Simulation summary

Compound	Space group	Case	measured	Theory	Remark	Result
Hf2Pd4ZnAl	P-3m1	-	-	r2SCAN meta-GGA	-	elastic constant (C11) 238 GPa; elastic constant (C12) 137 GPa; elastic constant (C13) 115 GPa; elastic constant (C33) 256 GPa; elastic constant (C44) 41.6 GPa; elastic constant (C14) 4.5 GPa
orthorhombic Al1 Au1 Ca1 Sr1	Amm2, orthorhombic	-	-	r2SCAN meta-GGA	-	electrons per atom (filled shells, Au 5d) 9.8; band centre from the Fermi level (filled shells, Au 5d) -5.00 eV; electrons per atom (filled shells, Al 3p) 3.0; band centre from the Fermi level (filled shells, Al 3p) -1.82 eV
Sr8SbP4	C2/m	-	-	r2SCAN+rVV10	-	states at the Fermi level 0.12 per eV per atom
C11H18N4O5SZn	P-1	-	-	r2SCAN+rVV10	-	field gradient Vzz (Zn) 6.16 ×10²¹ V/m²; field gradient's asymmetry (Zn) 0.62; quadrupole coupling size (Zn) 18.2 MHz; highest NQR line (Zn) 5.12 MHz; field gradient Vzz (S) -2.54 ×10²¹ V/m²; field gradient's asymmetry (S) 0.67
monoclinic Cu2 K2 S4 Zr1	C2/m, monoclinic	-	-	r2SCAN meta-GGA	-	formation energy -1.30 eV/atom
tetragonal Ir1 W1	P4/mmm, tetragonal	-	-	WC	-	density of states within about 0.2 eV of the Fermi level 0.439 states/eV per atom; mean Fermi velocity 7.919 10⁵ m/s
triclinic Al1 Ba1 N7 O2 Si5	P1, triclinic	at 300 K	-	r2SCAN meta-GGA	-	frequency below which heat is carried in 100 nm grains (50%) 214 cm-1; frequency below which heat is carried in 100 nm grains (90%) 456 cm-1
ScRuNiZn	Pmmm	-	-	optPBE-vdW	-	lowest optical phonon at the zone centre (negative if imaginary) 117.1 cm⁻¹
tetragonal F1 Fe1 O1	P4_2/m, tetragonal	at 300 K	-	r2SCAN+U	-	frequency below which heat is carried (50%) 100 cm-1; frequency below which heat is carried (90%) 226 cm-1
Ag2ZnSiTe4	I-4	Co on Zn's site	-	r2SCAN+rVV10 with HSE06 band edges	-	zero phonon line (hole capture at charge -1) 1.05 eV; relaxation energy (hole capture at charge -1) 0.13 eV; mean phonon energy (hole capture at charge -1) 18 meV; lower bound on the Huang Rhys factor (hole capture at charge -1) 7.0; classical barrier to nonradiative capture (hole capture at charge -1) 1.69 eV; emission peak if radiative (hole capture at charge -1) 0.93 eV
D03 Fe3Al	-	+0.75% uniaxial strain along [110]	unstrained Fe3Al (Fm-3m): saturation moment per atom 1.3 μB	LDA (VWN)	-	magnetic moment 1.36 μB/atom
monoclinic B1 Lu1 S3	C2/m, monoclinic	-	-	HSE06 hybrid DFT	-	computed band gap 2.31 eV
Mn2CoIn	F-43m	+2.4% biaxial strain in the (001) plane	-	PET-OMat-S (machine-learned potential)	-	volume 14.5 Å³/atom
cubic Ag1 In1 Sc1 Zn1	F-43m, cubic	-	-	r2SCAN meta-GGA	-	absorption of a small sphere in water (400 to 700 nm) 15 μm²/μm³; absorption of a small sphere in water (700 to 1350 nm) 4.6 μm²/μm³
monoclinic Au1 In8 Sn2	C2/m, monoclinic	-	-	r2SCAN meta-GGA	-	reflectance (450 nm) 84 %; reflectance (550 nm) 83 %; reflectance (633 nm) 83 %; reflectance (650 nm) 83 %
orthorhombic Au7 Ge4 Sr3	Imm2, orthorhombic	-	-	r2SCAN meta-GGA	-	states at the Fermi level 0.28 per eV per atom
(111)-oriented double perovskite NaBa2OsO6 surface	-	terminated by half a layer of Na, with Ba beneath	-	r2SCAN meta-GGA	-	tensile surface stress averaged over directions 0.6 N/m
Ca2Mg6Ge3	P-62m	-	-	r2SCAN meta-GGA	-	electrons outside the atoms per formula unit 1.41
HgCdTe2	Pmn21	-	-	r2SCAN + spin-orbit coupling	The undoped crystal's own electrons and holes change the coefficient by 10 μV/K or more up to 10¹⁸ per cm³ at 300 K, up to 10¹⁹ at 600 K and up to 10²⁰ at 900 K, and the second set's often at heavier doping and lower temperature too. Those values, of which some even have their sign reversed, hang on the gap, and on giving electrons and holes the same relaxation time. r2SCAN usually makes a gap too narrow. HSE06 gives these bands a gap of 0.45 eV	undoped conductivity over relaxation time (a, 300 K) 0.096 ×10¹⁸ per Ω m s; undoped conductivity over relaxation time (a, 600 K) 0.60 ×10¹⁸ per Ω m s; undoped conductivity over relaxation time (a, 900 K) 1.4 ×10¹⁸ per Ω m s; undoped conductivity over relaxation time (b, 300 K) 0.083 ×10¹⁸ per Ω m s; undoped conductivity over relaxation time (b, 600 K) 0.53 ×10¹⁸ per Ω m s; undoped conductivity over relaxation time (b, 900 K) 1.2 ×10¹⁸ per Ω m s
monoclinic C6H4HgN4S2	C2/c, monoclinic	-	-	r2SCAN+rVV10	-	hole mass (along b) 1.1 m_e; hole mass (at 10° from the normal to the ab plane) 3.4 m_e; hole mass (at 10° from a) 4.5 m_e
tetragonal In1 La2 O2	I4/mmm, tetragonal	+1.6% biaxial strain in the (001) plane	-	r2SCAN+SOC	-	volume 24.3 Å³/atom
monoclinic Ba2 Ge1 Te5	Cm, monoclinic	-	-	r2SCAN+rVV10	-	formation energy -1.03 eV/atom
monoclinic Mo1 O8 V2	C2/m, monoclinic	at 2 GPa	-	DFT-LDA	-	density of states within about 0.4 eV of the Fermi level 0.172 states/eV per atom
tetragonal F6 Ga2 Li1	P4_2/mnm, tetragonal	-	-	G0W0@r2SCAN	-	narrowing of the bands at the Fermi level by G0W0 from r2SCAN 0.00 %; occupied bandwidth by G0W0 from r2SCAN 2.06 eV; quasiparticle weight Z at the Fermi level by G0W0 from r2SCAN 0.57
RbIrSe2	R-3m	-	-	DFT (PBEsol)	-	lowest optical phonon at the zone centre (negative if imaginary) 72.57 cm⁻¹; mean lattice thermal conductivity at 300 K 5.894 W/(m K); lattice thermal conductivity across the c axis at 300 K 7.818 W/(m K); mean lattice thermal conductivity at 300 K with a single isotope of each element 6.058 W/(m K)
orthorhombic Au3 Bi2 Ge1	Imm2, orthorhombic	-	-	r2SCAN meta-GGA	-	electrons per atom (filled shells, Au 5d) 9.6; band centre from the Fermi level (filled shells, Au 5d) -4.86 eV; electrons per atom (filled shells, Ge 4s) 1.8; band centre from the Fermi level (filled shells, Ge 4s) -8.27 eV; electrons per atom (filled shells, Ge 4p) 2.7; band centre from the Fermi level (filled shells, Ge 4p) -3.85 eV
orthorhombic Ga1 Mg2 N4 Nb1	Pmn2_1, orthorhombic	-	-	r2SCAN meta-GGA	-	spontaneous polarisation 115 μC/cm²; switching barrier upper bound 54.8 meV/atom; polar well depth upper bound 54.8 meV/atom; ideal switching field upper bound 15.9 MV/cm; non-polar reference's energy above the crystal 54.8 meV/atom
rhombohedral Ba1 Ga1 Rh2	R-3m, rhombohedral	-	-	r2SCAN meta-GGA	-	formation energy -0.51 eV/atom
La5RuIr2	Cm	-	-	r2SCAN meta-GGA	-	states at the Fermi level 0.50 per eV per atom
Ba3InB9O18	P63/m	electrons	-	HSE06 + spin-orbit coupling	-	Seebeck coefficient at 900 K (doping 1e+18 per cm³) -559 μV/K; Seebeck coefficient at 900 K (doping 1e+19 per cm³) -362 μV/K; Seebeck coefficient at 900 K (doping 1e+20 per cm³) -172 μV/K
CdZn2HgSTe3	Amm2	-	-	rSCAN	-	electron effective mass 0.09 m_e
orthorhombic Ca2 Cd1 P2	Cmc2_1, orthorhombic	-	-	r2SCAN meta-GGA	-	largest longitudinal e 0.66 C/m²; largest longitudinal d 15.6 pC/N; largest shear d 21.3 pC/N; size of hydrostatic d 5.4 pC/N; largest longitudinal g 96.1 mV m/N; largest thickness coupling k2 4.3 %